Simulation summary

RbSbTeO₆ [P3̄1c]
functional: r2SCAN meta-GGA
net magnetization: 0.00 μB per atom

ThBeB₃ [P4/mbm]
functional: DFT (PBEsol)
net magnetization: 0.00 μB per atom

SiC [Pbam]
functional: HSEsol
net magnetization: 0.00 μB per atom

Sc₃Co₄P₄ [Immm]
functional: r2SCAN meta-GGA
net magnetization: 0.00 μB per atom

K₃Tc₄O₁₂ [P4/mmm]
functional: r2SCAN+rVV10
net magnetization: 0.01 μB per atom

BiSbS₃ [Pnma]
functional: r2SCAN+rVV10
net magnetization: 0.00 μB per atom

ReSnS₂Se₂ [P3̄m1]
functional: HSE06 hybrid DFT
net magnetization: 0.50 μB per atom

KCoO₂ [P4/nmm], +1% biaxial strain in the (001) plane
functional: B3LYP
remark: not the ground state
net magnetization: 1.00 μB per atom

LaFe₄Ga₈ [I4/mmm]
functional: r2SCAN meta-GGA
net magnetization: 0.00 μB per atom

Ta₅Mn₄Fe (1 1 0) [P4/mmm], 8.6 Å film
functional: HSE06 hybrid DFT
net magnetization: 0.55 μB per atom

V₅Ru₄Pt [P4/mmm]
functional: BLYP
net magnetization: 0.41 μB per atom

Na₃PuCl₈ [P2]
functional: r2SCAN+U
net magnetization: 0.00 μB per atom

CaHoFe₂O₆ [Pmn2₁]
functional: r2SCAN meta-GGA
remark: 4f moments left out
net magnetization: 0.00 μB per atom

Y12Cu5In [Immm]
functional: r2SCAN meta-GGA
net magnetization: 0.00 μB per atom

YMnFeB₂ [I4̄m2]
functional: r2SCAN meta-GGA
net magnetization: 0.00 μB per atom

TiNbCu [P4/nmm]
functional: r2SCAN meta-GGA
net magnetization: 0.00 μB per atom

CuAlSeS [I2₁2₁2₁]
functional: r2SCANh
net magnetization: 0.00 μB per atom

MoMnSb [F-43m]
functional: r2SCAN meta-GGA
net magnetization: 0.00 μB per atom

AgAuO₂ [P2₁/c]
functional: r2SCAN meta-GGA
net magnetization: 0.00 μB per atom

LaPd₆Si₃ [P6₃mc]
functional: r2SCAN meta-GGA
net magnetization: 0.00 μB per atom

FeCo₄Ni₂Pd [Pm]
functional: DFT (PBEsol)
net magnetization: 1.37 μB per atom

SnBrF [Pna21]
functional: r2SCAN meta-GGA
net magnetization: 0.00 μB per atom

MnAu₈Cu₂, (110)-cut slab, about 8 Å thick (on the ordered crystal's own axes)
functional: BEEF-vdW
net magnetization: 0.39 μB per atom

GaSiO₂(BO₃) [P1]
functional: r2SCAN meta-GGA
net magnetization: 0.00 μB per atom